Calculated properties

Task: estimate the RPA+ on r2SCAN's orbitals result for V migration by the interstitial mechanism in Si2N2O (orthorhombic, charge +2, unpaired electrons: 3) (remark: this method missed its lab check).
Answer: migration energy barrier in the [0 0 1] direction 0.76 eV